DFT results

GGA-PBEsol gives orthorhombic CsBi3Se5 (Pnma) a ΔE_f of -0.57 eV atom⁻¹.

r²SCAN+rVV10 gives Tm(0001) (P6_3/mmc) on Pr2O3(0001) (P-3m1), lattice match 2 (remark: this method failed a lab check: work of separation) a work of separation (WoS) of 1.64 J/m2.

r²SCAN+rVV10 predicts that hexagonal platinum disulphide (P6_3mc) has an ab-plane hole mass of 1.8 m_e and a c-axis hole effective mass of 2.4 m_e.

r²SCAN+U predicts that UMoO5 (Pcca) has a ΔE to next VB (same spin) of 0.00 eV.